DFT results

At the LDA level, 1T-CrTe2 shows a conventional cell volume of 69.43 Å³, a number of atoms in the cell of 3 and a volume per atom of 23.14 Å³. At the r²SCAN level, KNa2AsO4 [I-42m] shows a conventional cell volume (Z = 2) of 237.0 Å³ and a volume per atom of 14.81 Å³. At the GFN1-xTB (tight binding) level, CuPt-ordered InAlP2 shows a conventional cell volume (hexagonal axes) of 285.5 Å³ and a number of formula units Z of 3. At the r²SCAN level, Pr4N3Br [P6_3/mmc] shows a conventional cell volume of 322.2 Å³ and a number of atoms in the cell of 16. At the PBEsol level, Bi4O4TeS [Cmmm] shows a conventional cell volume (Z = 2) of 374.6 Å³. At the LDA level, TiNbCr4 intermetallic [F-43m] shows a conventional cell volume (24 atoms) of 309.0 Å³. According to MACE-MPA-0 (machine-learned potential), the strontium tin oxide SrSnO3 [R-3c] has a conventional cell volume (hexagonal axes, Z = 6) of 412.3 Å³. At the PBEsol level, Na2Li2CaBi2 intermetallic [R-3m] shows a conventional cell volume (hexagonal axes, Z = 3) of 547.3 Å³ and a volume per atom of 26.06 Å³.